Simulation summary

At the HSE06 with spin–orbit coupling level, p-type transport in MgGeP2 [I-42d] shows a peak τ-scaled power factor σS²/τ at room temperature of 12 ×10¹⁰ W/(m K² s), a peak τ-scaled power factor σS²/τ at 600 K of 39 ×10¹⁰ W/(m K² s) and a peak τ-scaled power factor σS²/τ at 900 K of 63 ×10¹⁰ W/(m K² s).

At the r2SCAN+rVV10 level, monolayer arsenene on Cu(100) shows an unrelaxed work of adhesion of 1.290 J/m², a vertical separation d_z at the interface of 2.231 Å, a contact work function of 4.676 eV and a vacuum-level shift ΔE_vac upon sheet adsorption of -0.295 eV.

According to HSE06 hybrid DFT, Cu2MgSnTe4 [I-42m] has a magnetic moment per atom of 0.00 Bohr magnetons per atom.

At the r2SCAN meta-GGA level, ErGa3 [Pm-3m] shows a free-carrier plasma frequency of 7.35 eV, an rms electron group velocity at E_F of 9.52 ×10⁵ m/s and an interconnect figure of merit ρλ of 9.38 ×10⁻¹⁶ Ω m².

At the a dielectric-dependent hybrid with spin–orbit coupling level, the junction between β-(In0.125Ga0.875)2O3 and β-AlIn0.5Ga0.5O3, coherently strained to (001)-oriented β-Ga2O3 (remark: this method failed a lab check: barrier for holes) shows a valence band offset ΔE_v (positive if lower in the second layer) of -0.005 eV.

At the r2SCAN meta-GGA level, Sr5Rh2Zn5 [C2/m] shows a free-carrier plasma frequency of 2.97 eV, an rms electron group velocity at E_F of 4.20 ×10⁵ m/s, an interconnect figure of merit ρλ of 27.0 ×10⁻¹⁶ Ω m², a minimum plasma frequency of 2.19 eV, a largest intraband plasma frequency of 3.49 eV and a resistivity–mean free path product along the best axis of 22.1 ×10⁻¹⁶ Ω m².

At the r2SCAN+rVV10 with HSE06 band edges level, a Cl-site vacancy (V_Cl) in C4H2Cl2N4O2 [C2/c] (site 8f at 0.16 0.24 0.36) (remark: further charges may be stable) shows a zero-phonon line for electron capture in charge state +1 of 2.99 eV, a Franck-Condon shift d_FC for capture of an electron by a center of charge +1 of 1.46 eV, a mean phonon energy of the q → q − 1 electron-capture transition with q = +1 of 116 meV, a classical ΔE_b for nonradiative electron capture at charge +1 of 0.40 eV, a PL peak position for radiative electron capture by the +1 charge state of 1.53 eV and a spectral width of the emission at room temperature (e⁻ capture, initial q = +1) of 0.98 eV.

According to r2SCAN meta-GGA, CaY2GaO [P4/mmm] has an unscreened free-electron (Drude) plasma energy of 3.11 eV, a minimum unscreened plasma energy over polarizations of 2.50 eV, a lowest bulk plasmon energy of 0.71 eV, a width of the transparency window above the plasmon of 0.12 eV, a solar absorptance of an opaque sample of 49 % and a visible light transmittance of a 10 nm film of 24 %.

According to r2SCAN+U, Ba3Fe2GaO9 [P-3m1] has a V_zz(Fe) of 0.30 ×10²¹ V/m², a Fe quadrupolar asymmetry parameter η_Q of 0.00, a V_zz(Ga) of -0.26 ×10²¹ V/m², a Ga quadrupolar asymmetry parameter η_Q of 0.00, a magnitude of e²qQ/h at the Ga site of 1.06 MHz and a Ga NQR frequency ν_NQR (highest line) of 0.531 MHz.

According to r2SCAN+rVV10, La3BiTe2 [Immm] has a B_0 of 58 GPa.

At the r2SCAN meta-GGA level, Pt2Ag3Zn4 [C2/m] shows a (ρλ)_max (worst transport axis) of 16.2 ×10⁻¹⁶ Ω m².

At the r2SCAN meta-GGA level, Fe3Al2Ge [P-3m1] shows a heat of formation of -0.06 eV per atom.

At the r2SCAN+rVV10 with HSE06 band edges level, Ba2ZnBi2(010) [Ibam] covered by HfZrO4(001) [P2_1] [ferroelectric hafnia (100)] shows a valence band offset ΔE_v (positive if lower in the substrate) of -4.94 eV and a conduction band offset ΔE_c (positive if lower in the substrate) of 0.75 eV.

According to r2SCAN+SOC, a neutral Hf-site vacancy (V_Hf) in HfTa2Si2 [P4/mbm] (30-atom cell, from the pure elements) has an E_form of 3.64 eV.

At the r2SCAN meta-GGA level, VFeRh14 [P4/mmm] shows a V/N of 13.6 Å^3/atom.

At the r2SCAN meta-GGA level, MgGeN2 [R3m] (+2% biaxial strain in the (10-10) plane) shows a V/N of 12.3 Å^3/atom.

According to r2SCAN+rVV10, Ru7CoAl8 [Cmmm] has a density of electronic states g(E) within roughly 0.4 eV on either side of the Fermi level of 0.690 states/eV per atom.

According to r2SCAN+rVV10, BaRuCl6 [C2/c] has a m_h* along c of 2.5 m_e and an effective mass of holes in the b direction of 5.1 m_e.

According to r2SCAN+U, BiFeSbO6 [P312] has an unscreened free-electron (Drude) plasma energy of 1.93 eV, a minimum unscreened plasma energy over polarizations of 1.79 eV, a lowest bulk plasmon energy of 17.56 eV, a solar absorptance of an opaque sample of 78 %, a visible light transmittance of a 10 nm film of 78 % and a width of the hyperbolic region of 0.00 eV.

At the r2SCAN meta-GGA level, L12-ordered Pt3Cu shows a calculated band gap E_g of 0.00 eV.

At the r2SCAN+U+rVV10 level, Cs2CdCrCl6 [I4/mmm] shows a mean Bader charge on cesium atoms of 0.87 e, a mean Bader charge on cadmium atoms of 1.22 e, a mean Bader charge on chromium atoms of 1.41 e and a mean Bader charge on chlorine atoms of -0.73 e.

At the r2SCAN meta-GGA level, Mg(IO3)2 [P2_1] shows a V_zz(Mg) of 0.57 ×10²¹ V/m², a Mg quadrupolar asymmetry parameter η_Q of 0.77, a magnitude of e²qQ/h at the Mg site of 2.76 MHz and a Mg NQR frequency ν_NQR (highest line) of 0.759 MHz.

At the HSE12s level, Ti6TaSiC4 [P-6m2] shows a V/N of 12.3 Å^3/atom.

According to r2SCAN meta-GGA, SrLa14Y [P4/mmm] has a magnetic moment per atom of 0.00 Bohr magnetons per atom.